Simulation summary

We ran r²SCAN on ScNiAsO [P4/nmm] and found that its total spin moment is 0.00 μB/formula unit. We ran r2SCAN+rVV10 on CaFe2O4-type BaLa2O4 and found that its net magnetic moment is 0.00 μB/formula unit. When 2H-PbI2 [P-3m1] is calculated with vdW-DF3-opt2, the total magnetic moment is 0.00 μB/formula unit. We ran r²SCAN on H2KSe2Tl [No. 87] and found that its net magnetic moment is 0.00 μB/formula unit. We ran rVV10 on spinel mercury chromium selenide and found that its net magnetic moment is 6.00 μB per formula unit. When As2CuMn2O8 [No. 2] is calculated with optB88-vdW (remark: other calculations of this phase find no net moment), the total magnetic moment is 9.00 μB/formula unit. We ran HSE on Fe3Ni2Pt [No. 156] (remark: another spin order may be lower) and found that its total spin moment per formula unit is 11.07 μB. When HfO6Zr2 [No. 74] is calculated with r²SCAN, the magnetic moment per formula unit is 0.00 μB. When germanium monophosphide [No. 84] is calculated with r²SCAN, the magnetic moment is 0.00 μB/formula unit. When Co2Pt [No. 227] is calculated with BEEF-vdW (remark: another spin order may be lower), the total spin moment is 3.96 μB per formula unit. When HfMnN [No. 11] is calculated with r²SCAN, the total magnetic moment is 0.00 μB per formula unit. We ran r²SCAN on In6LaNi4 [No. 121] and found that its net magnetic moment is 0.00 μB/formula unit. When Li2Ni2O3 [No. 166] is calculated with r²SCAN, the net magnetisation per formula unit is 0.00 μ_B. We ran MS2 on NiPt [No. 166] and found that its total magnetic moment is 1.17 μB per formula unit. We ran GGA-PBEsol on LaFeGa2O6 [I-42m] (remark: another spin order may be lower) and found that its magnetic moment is 5.0 μB/formula unit. We ran r²SCAN on AgF5PdRb [No. 74] and found that its total spin moment is 1.00 μB per formula unit. When Li3SF [P63/mmc] is calculated with r²SCAN, the net magnetisation per formula unit is 0.00 μ_B. We ran HSE on B8LaUW2 [No. 38] (remark: another spin order may be lower) and found that its total spin moment per formula unit is 1.68 μB. We ran WC on AgTi [No. 221] (remark: doubtful; another spin order may be lower) and found that its magnetic moment per formula unit is 0.99 μB. We ran r²SCAN on Pd2Si2Th [No. 139] and found that its net moment is 0.00 μB/formula unit. We ran r2SCAN+rVV10 on theophrastite (H2NiO2) (remark: other calculations of this phase find no net moment) and found that its total spin moment is 2.0 μB per formula unit. When B2Co2HfMn [No. 191] is calculated with r²SCAN, the net magnetic moment is 2.12 μB per formula unit. When F4NaTi [No. 14] is calculated with r2SCAN+U, the total magnetic moment is 0.00 μB per formula unit. When Ag2AlGaS4 [No. 82] is calculated with HSEsol, the total spin moment is 0.00 μB per formula unit.